DFT results

## RbIn2Sn2As5 (P-4m2)
r2SCAN results
conventional cell volume (10 atoms): 300.8 Å³

## RuNi6Ag3 (P3m1)
MACE-MPA-0 (machine-learned potential) results
volume of the conventional unit cell (10 atoms): 134.2 Å³